DFT results

compound  symmetry  theory  result
BaCu6Al12  No. 166  DFT (r2SCAN)  plasma frequency 3.29 eV; rms Fermi velocity 5.01 ×10⁵ m/s; resistivity times mean free path 26.0 ×10⁻¹⁶ Ω m²; lowest plasma frequency 3.22 eV; highest plasma frequency 3.32 eV; resistivity times mean free path along best axis 25.4 ×10⁻¹⁶ Ω m²
sillenite-type Bi12AlO20  -  DFT (r2SCAN)  absorption of a small sphere in water (400 to 700 nm) 0.63 μm²/μm³; absorption of a small sphere in water (700 to 1350 nm) 1.4 μm²/μm³
Na3BaSr2Sb2As  Amm2  r2SCAN+rVV10  electrons per atom (filled shells, As 4s) 1.8; band centre from the valence band top (filled shells, As 4s) -9.25 eV; electrons per atom (filled shells, As 4p) 4.8; band centre from the valence band top (filled shells, As 4p) -1.14 eV
CoCu  No. 166  DFT (r2SCAN)  volume 11.1 Å³ per atom
Ba2NF(0001)/InSe(0001) [P-6m2] interface  -  r2SCAN+rVV10 with HSE06 band edges  valence offset (film less substrate) 0.77 eV; conduction offset (film less substrate) 1.51 eV
Hf2Ni2Ir4B  No. 139  DFT (r2SCAN)  sizes of spin moments (with spin-orbit coupling, Ni) 0.31 μB
Sr2OI2  No. 72  r2SCAN+rVV10  mean on site force constant (Sr) 94 N/m; mean on site force constant (O) 122 N/m; mean on site force constant (I) 40 N/m
zinc aluminum telluride  No. 82  G0W0@r2SCAN (with r2SCAN's spin-orbit coupling added)  calculated least direct gap by G0W0 with spin-orbit coupling 2.77 eV; calculated excess of the least direct gap over the band gap by G0W0 with spin-orbit coupling 0.09 eV
TiNb14Al  No. 123  DFT (r2SCAN)  permittivity at 633 nm (ε1) -10; permittivity at 633 nm (ε2) 19
HfNb5C6  No. 12  DFT (r2SCAN)  elastic constant (C46) 35.8 GPa
Ti2Mo2C3  C2/m  DFT-PBEsol  bulk modulus 245 GPa
LaCuGa6  P4/mmm  DFT (r2SCAN)  absorption of a small sphere in water (400 to 700 nm) 10 μm²/μm³; absorption of a small sphere in water (700 to 1350 nm) 4.1 μm²/μm³